Computed values

With r2SCAN, we obtain for tetragonal ZnH2 (P42/mnm) a density of 4.402 g/cm³, a mean distance to the nearest neighbour of 1.823 Å, a lattice constant a of 4.330 Å, a lattice constant c of 2.711 Å and a mean distance from the Zn site to its 6 nearest neighbours of 1.832 Å.
Calculations on monoclinic LaBi2ScO6 (P21) with r2SCAN+rVV10 yield a density of 7.85 g/cm³, an energy above competing phases of 36 meV/atom and a cohesive energy of 5.65 eV/atom.
Calculations on Tm2B31C4 (P-3m1) with r2SCAN yield a density of 4.07 g/cm³, an energy above competing phases of 16 meV/atom and a states at Fermi level of 0.07 per eV per atom.
With HSE06+D3, we obtain for Ga2TeSe (P-6m2) a density of 5.166 g/cm³, a mean distance to the nearest neighbour of 2.506 Å, a lattice constant a of 3.924 Å, a lattice constant c of 16.68 Å and a mean distance from the Ga site to its 4 nearest neighbours of 2.536 Å.
With r2SCAN+U, we obtain for monoclinic Fe2P5O16 (P2/c) a density of 2.73 g/cm³.
Calculations on orthorhombic SrSi(BO3)2 (Ibam) with r2SCAN yield a density of 3.15 g/cm³, an energy above competing phases of 86 meV/atom and a cohesive energy of 6.48 eV/atom.
With r2SCAN+rVV10, we obtain for Hf-Al-O-N glass (cation ratio Hf:Al = 85:15, N/(N+O) = 0.22) (remark: a learned potential made the glass) a density of 9.01 g/cm³.
With r2SCAN, we obtain for orthorhombic RuW2C2N (Amm2) a density of 13.81 g/cm³, a mean distance to the nearest neighbour of 2.162 Å, a lattice constant a of 2.813 Å, a lattice constant b of 8.619 Å, a lattice constant c of 5.027 Å and a mean distance from the Ru site to its 6 nearest neighbours of 2.231 Å.
With r2SCAN, we obtain for YMn2Cm2O4NCl2 (P-4m2) a density of 6.96 g/cm³, an energy above competing phases of 188 meV/atom and a cohesive energy of 5.61 eV/atom.
With r2SCAN+rVV10, we obtain for Al-Si-Y-O-N glass (cation ratio Al:Si:Y = 60:20:20, N/(N+O) = 0.3) (remark: a learned potential made the glass) a density of 3.545 g/cm³, a Young's modulus of 152 GPa, a mean coordination of the cations of 4.69, a mean bond length of 1.951 Å and a formation energy of -2.69 eV/atom.
Calculations on orthorhombic NaHoGe2Te4 (Pbam) with r2SCAN+rVV10 yield a density of 5.88 g/cm³ and an energy above competing phases of 33 meV/atom.
With r2SCAN, we obtain for Fe3Cu2Au3 (P4/mmm) a density of 13.14 g/cm³, an energy above competing phases of 39 meV/atom, a cohesive energy of 4.00 eV/atom and a states at Fermi level of 0.45 per eV per atom.